Simulation summary

| compound | space group | case | functional | frequency below which heat is carried (50%) [cm-1] | frequency below which heat is carried (90%) [cm-1] |
|---|---|---|---|---|---|
| warwickite MgGaO(BO3) | - | evaluated at temperature T = 600 K | r2SCAN meta-GGA | 83 | 315 |
| NbSe2Br2 | C2/m, #12 | evaluated at temperature T = 600 K | r2SCAN+rVV10 | 35 | 73 |